DFT results

HSE predicts that S on N's site in Sr2O(CN2) [R-3m] (remark: further charges may be stable) has an ε(+1/-1) − E_v of 2.91 eV and an E_c − ε(+1/-1) of 2.01 eV.
r2SCAN+U gives NH₄NaNi₃(P₂O₇)₂·2H₂O [C2/c] a main component V_zz of the EFG tensor at Na of -1.16 ×10²¹ V/m², a quadrupole asymmetry parameter for sodium of 0.49, a Na quadrupolar coupling constant C_Q (absolute value) of 2.92 MHz, a highest NQR transition frequency for Na of 1.52 MHz, a main component V_zz of the EFG tensor at N of -0.82 ×10²¹ V/m² and a quadrupole asymmetry parameter for nitrogen of 0.90.
r²SCAN predicts that intermetallic MgZrCoPt [F-43m] has a Drude plasma energy ħΩ_p of 3.78 eV, a Fermi-surface rms average of v_F of 5.08 ×10⁵ m/s and a bulk resistivity × electron mean free path of 18.3 ×10⁻¹⁶ Ω m².
r²SCAN predicts that intermetallic Ca₅Ga [P4/mmm] has a reflectance at a wavelength of 450 nm of 53 %, a reflectance at a wavelength of 550 nm of 69 %, a reflectance at a wavelength of 633 nm of 74 % and a reflectance at a wavelength of 650 nm of 74 %.